We ran r²SCAN+rVV10 on B₄Ni₂Ta (Immm) and found that its cell volume (14 atoms) is 119.4 Å³.

When Cs4NaSnWO3F9 (P21/m) is calculated with r²SCAN, the cell volume is 697.3 Å³ and the number of formula units Z is 2.

When In₃SbSe₃Te₃ (Pm) is calculated with LDA, the cell volume is 270.9 Å³ and the number of atoms in the cell is 10.

We ran r²SCAN on Ru3Co (Pmm2) and found that its cell volume V is 51.53 Å³ and its number of atoms in the cell is 4.

When Y2Ge5 (Immm) is calculated with r²SCAN, the volume of the unit cell is 588.8 Å³ and the number of formula units Z is 4.

We ran r²SCAN on Nb2CN (I4/mmm) and found that its cell volume V is 352.6 Å³ and its number of atoms in the cell is 32.

We ran r²SCAN+rVV10 on OsPr₆Te₂ (P6̄2m) and found that its conventional cell volume is 266.6 Å³, its number of formula units Z is 1 and its volume per atom is 29.62 Å³.

We ran GGA-PBEsol on GaInN₄Sc₂ (R3m) and found that its cell volume V (hexagonal axes, 24 atoms) is 265.4 Å³.

We ran vdW-DF3-opt2 on demicheleite-(I) (BiSI) (Pnma) and found that its cell volume is 365.2 Å³, its number of atoms in the cell is 12 and its volume per atom is 30.43 Å³.

We ran MACE-MPA-0 (machine-learned potential) on CoCu₃Sc₄ (Pmm2) and found that its unit cell volume is 139.6 Å³ and its number of atoms in the cell is 8.

We ran LDA on IrNb (P4/mmm) and found that its conventional cell volume is 30.58 Å³ and its number of atoms in the cell is 2.

We ran HISS on CoCu3Al3 (R3m) (remark: doubtful) and found that its unit-cell volume (hexagonal axes, 21 atoms) is 278.6 Å³ and its volume per atom is 13.26 Å³.

We ran r²SCAN on FeKNa₃O₃ (Cmc2₁) and found that its unit cell volume is 582.7 Å³, its number of atoms in the cell is 32 and its volume per atom is 18.21 Å³.

We ran r²SCAN on Sc3InO (Pm-3m) and found that its unit cell volume (Z = 1) is 87.15 Å³.

We ran r²SCAN on CoH₇K₂ (P3m1) and found that its cell volume (10 atoms) is 118.0 Å³.

We ran r²SCAN on MgPt₈ (I4/mmm) and found that its volume of the unit cell is 273.7 Å³ and its number of atoms in the cell is 18.

We ran r²SCAN on AuSc₂Zn (P4/mmm) and found that its volume of the unit cell is 75.60 Å³ and its number of atoms in the cell is 4.

When GaInS₂ (P6̄m2) is calculated with PBE+D3(BJ), the cell volume V is 191.0 Å³ and the number of formula units Z is 2.

When Sr2SbVO6 (P4/mmm) is calculated with GGA-PBEsol, the cell volume is 125.5 Å³ and the number of formula units Z is 1.

We ran PET-OMat-S (machine-learned potential) on ordered Sn₀.₂₅Ge₀.₇₅ (C2/m) and found that its unit cell volume (16 atoms) is 432.8 Å³ and its volume per atom is 27.05 Å³.

We ran r²SCAN on AcAl₄ (I4/mmm) and found that its cell volume (10 atoms) is 224.2 Å³ and its volume per atom is 22.42 Å³.

When MoNi₂ (I4/mmm) is calculated with PET-OMat-S (machine-learned potential), the unit cell volume is 74.45 Å³ and the number of atoms in the cell is 6.

When C₂F₆O₆SSeZn (R3) is calculated with rVV10, the cell volume (hexagonal axes, Z = 3) is 694.8 Å³.

We ran GGA-PBEsol on Ga₅MoNiTa (Pmm2) and found that its conventional cell volume is 116.1 Å³ and its number of atoms in the cell is 8.